- AgPS3 (C2/m): r2SCAN shifted to the HSE06 gap index of refraction for b-polarized light (589 nm) 2.41, index of refraction for c-polarized light (589 nm) 2.56, RI (589 nm, ⊥ bc plane) 2.70
- Co2Li11O8 (Pmm2): r2SCAN+U shifted to the HSE06 gap a-axis refractive index at 589 nm 1.85, index of refraction for b-polarized light (589 nm) 1.85, index of refraction for c-polarized light (589 nm) 1.79
- F4FeSn (P-1): r2SCAN+U shifted to the HSE06 gap RI at 589 nm (53° from the c axis) 1.79, real part of the refractive index at 589 nm with the electric field 29° off the a axis 1.81, index of refraction for b-polarized light (589 nm) 1.89
- Na2O6OsRb2 (C2/m): r2SCAN shifted to the HSE06 gap real part of the refractive index at 589 nm with the electric field 4° off the a axis 2.28, refractive index at 589 nm nearly normal to the ab plane 2.31, index of refraction for b-polarized light (589 nm) 2.35
- C8H2I3NO4Pb (P31): r2SCAN+rVV10 shifted to the HSE06 gap n_o(589 nm) 2.25, index of refraction for c-polarized light (589 nm) 1.88
- LaCm(PO4)2 (I-4m2): r2SCAN shifted to the HSE06 gap n_o(589 nm) 1.73, index of refraction for c-polarized light (589 nm) 1.80
- C5H13ClN2O2S (P21/m): r2SCAN+rVV10 shifted to the HSE06 gap RI at 589 nm (51° from the c axis) 1.64, index of refraction for b-polarized light (589 nm) 1.66, real part of the refractive index at 589 nm with the electric field 39° off the a axis 1.66
- BiFO3Te (Pca21): r2SCAN shifted to the HSE06 gap+SOC a-axis refractive index at 589 nm 2.28, index of refraction for b-polarized light (589 nm) 2.28, index of refraction for c-polarized light (589 nm) 2.18
- AuPSe4 (P-1): r2SCAN+rVV10 shifted to the HSE06 gap refractive index at 589 nm in a direction 26° from the b axis 2.77, real part of the refractive index at 589 nm with the electric field 48° off the a axis 3.10, RI at 589 nm (41° from the c axis) 4.25
- Y2InNpO8 (Cmmm): r2SCAN shifted to the HSE06 gap a-axis refractive index at 589 nm 2.19, index of refraction for b-polarized light (589 nm) 2.09, index of refraction for c-polarized light (589 nm) 2.25
- CaCdSnF6 (P312): r2SCAN shifted to the HSE06 gap n_o(589 nm) 1.68, index of refraction for c-polarized light (589 nm) 1.67
- Fe3Ni2O24P6Te (R3): r2SCAN+U shifted to the HSE06 gap n_o(589 nm) 1.94, index of refraction for c-polarized light (589 nm) 1.89
- C2FeN2Sr2 (Ibam): r2SCAN shifted to the HSE06 gap a-axis refractive index at 589 nm 4.01, index of refraction for b-polarized light (589 nm) 2.93, index of refraction for c-polarized light (589 nm) 4.38
- C9H15CoNO7P2 (Cc): r2SCAN+rVV10 shifted to the HSE06 gap real part of the refractive index at 589 nm with the electric field 44° off the a axis 1.55, index of refraction for b-polarized light (589 nm) 1.66, RI at 589 nm (21° from the c axis) 1.66
- MnO6PbTe (P312): r2SCAN+U shifted to the HSE06 gap n_o(589 nm) 2.35, index of refraction for c-polarized light (589 nm) 2.29
- C7H7BrN2S (P-1): r2SCAN+rVV10 shifted to the HSE06 gap refractive index at 589 nm in a direction 44° from the b axis 1.67, refractive index at 589 nm in a direction 46° from the b axis 1.94, RI at 589 nm (34° from the c axis) 2.06
- Pb5S2Br6 (C2/m): r2SCAN shifted to the HSE06 gap+SOC RI at 589 nm (22° from the c axis) 2.71, real part of the refractive index at 589 nm with the electric field 13° off the a axis 2.79, index of refraction for b-polarized light (589 nm) 2.83
- Cr2(PO4)I (P21/c): r2SCAN+U shifted to the HSE06 gap real part of the refractive index at 589 nm with the electric field 3° off the a axis 1.91, refractive index at 589 nm in a direction 3° from the b axis 1.99, refractive index at 589 nm nearly normal to the ab plane 2.03
- BiCl6InMg (P-31c): r2SCAN+rVV10 shifted to the HSE06 gap n_o(589 nm) 2.05, index of refraction for c-polarized light (589 nm) 2.03
- AlGaS3 (Cc): r2SCAN shifted to the HSE06 gap real part of the refractive index at 589 nm with the electric field 16° off the a axis 2.31, index of refraction for b-polarized light (589 nm) 2.33, RI at 589 nm (47° from the c axis) 2.34
- Mn4Ta2O9 (P-3c1): r2SCAN+U shifted to the HSE06 gap n_o(589 nm) 2.15, index of refraction for c-polarized light (589 nm) 2.07
- Na2Se3Ti (C2/m): r2SCAN shifted to the HSE06 gap real part of the refractive index at 589 nm with the electric field 9° off the a axis 4.20, refractive index at 589 nm nearly normal to the ab plane 3.53, index of refraction for b-polarized light (589 nm) 4.23
- Cu2CdGeTe2Se2 (C2): r2SCAN+rVV10 shifted to the HSE06 gap RI at 589 nm (27° from the c axis) 3.16, index of refraction for b-polarized light (589 nm) 3.15, real part of the refractive index at 589 nm with the electric field 54° off the a axis 3.73
- BrF4Fr (Immm): r2SCAN shifted to the HSE06 gap a-axis refractive index at 589 nm 1.46, index of refraction for b-polarized light (589 nm) 1.78, index of refraction for c-polarized light (589 nm) 1.79
- CoLa2O5Rb (P4/mbm): r2SCAN+U shifted to the HSE06 gap n_o(589 nm) 2.17, index of refraction for c-polarized light (589 nm) 2.30
- Bi2PbPo4 (R-3m): r2SCAN+rVV10 shifted to the HSE06 gap n_o(589 nm) 2.87, index of refraction for c-polarized light (589 nm) 3.79
- C10H6AgNO2 (P-1): r2SCAN+rVV10 shifted to the HSE06 gap real part of the refractive index at 589 nm with the electric field 38° off the a axis 1.63, refractive index at 589 nm in a direction 31° from the b axis 2.04, RI at 589 nm (43° from the c axis) 2.27
- TlAg2SnBr8 (P-1): r2SCAN+rVV10 shifted to the HSE06 gap n(589 nm, E nearly ⊥ ac) 1.06, real part of the refractive index at 589 nm with the electric field 6° off the a axis 2.26, RI at 589 nm (6° from the c axis) 2.41
- Dion–Jacobson Nb3O10Pb2Rb: r2SCAN shifted to the HSE06 gap n_o(589 nm) 2.31, index of refraction for c-polarized light (589 nm) 2.29
- ScGa2Br5 (C2/c): r2SCAN+rVV10 shifted to the HSE06 gap real part of the refractive index at 589 nm with the electric field 14° off the a axis 2.33, RI at 589 nm (50° from the c axis) 2.40, index of refraction for b-polarized light (589 nm) 2.40
- CsKFeCl4 (P21): r2SCAN+U+rVV10 shifted to the HSE06 gap index of refraction for b-polarized light (589 nm) 1.68, RI at 589 nm (34° from the c axis) 1.68, real part of the refractive index at 589 nm with the electric field 48° off the a axis 1.70
- I2SiTm2 (R-3m): r2SCAN+rVV10 shifted to the HSE06 gap n_o(589 nm) 2.46, index of refraction for c-polarized light (589 nm) 3.25